Simulation summary

KGdPt5Cd2 (space group R-3m) | DFT-r2SCAN | volume of the conventional unit cell (hexagonal axes, 54 atoms) 1074 Å³
NaBH$_{3}$ (space group R$\bar{3}$m) | DFT-r2SCAN | volume of the conventional unit cell (hexagonal axes) 283.2 Å³ | number of formula units Z 6
FeRu$_{3}$ (space group P$\bar{6}$m2) | DFT-r2SCAN | volume of the conventional unit cell 52.80 Å³ | number of formula units Z 1 | volume per atom 13.20 Å³
BAsH$_{2}$ (space group P2$_{1}$3) | DFT-r2SCAN | volume of the conventional unit cell (Z = 4) 172.0 Å³ | volume per atom 10.75 Å³
HfNbC$_{2}$ (space group P6$_{3}$/mmc) | DFT-r2SCAN | volume of the conventional unit cell 94.48 Å³ | number of formula units Z 2
BeMnSbCl (space group Cm) | rev-vdW-DF2 | volume of the conventional unit cell (Z = 4) 330.1 Å³
Pt$_{2}$Si$_{3}$ (space group P$\bar{3}$m1) | DFT-PBEsol | volume of the conventional unit cell (Z = 1) 79.00 Å³
Al$_{2}$B$_{4}$N$_{5}$P (space group R3) | HSE06+D3 | volume of the conventional unit cell (hexagonal axes) 402.9 Å³ | number of formula units Z 3
Sc$_{2}$AlN$_{3}$ (space group I4/mmm) | PBE+rVV10L | volume of the conventional unit cell 127.1 Å³ | number of formula units Z 2
CoSe2 (space group C2/m) | r2SCAN+rVV10 | volume of the conventional unit cell (18 atoms) 304.2 Å³ | volume per atom 16.90 Å³
RbLiTeCl$_{6}$ (space group P312) | PET-MAD-S 1.6 (machine-learned potential) | volume of the conventional unit cell 281.6 Å³ | number of formula units Z 1
Y$_{6}$P$_{5}$S (space group C2/m) | DFT-r2SCAN | volume of the conventional unit cell 543.1 Å³ | number of atoms in the cell 24
half-Heusler DyNiSb | DFT-r2SCAN | volume of the conventional unit cell 253.2 Å³ | number of formula units Z 4
MoWO$_{6}$ (space group P$\bar{1}$) | r2SCAN+rVV10 | volume of the conventional unit cell (16 atoms) 196.2 Å³
LiCuBeS$_{2}$ (space group C2/m) | r2SCANh | volume of the conventional unit cell (Z = 4) 296.2 Å³ | volume per atom 14.81 Å³
MoMn (space group Cmmm) | PET-OMat-S (machine-learned potential) | volume of the conventional unit cell (4 atoms) 54.27 Å³